DFT results

(111) orthorhombic ErCoC2 surface (Amm2), C-terminated, with C and Er beneath by r2SCAN => WF 3.91 eV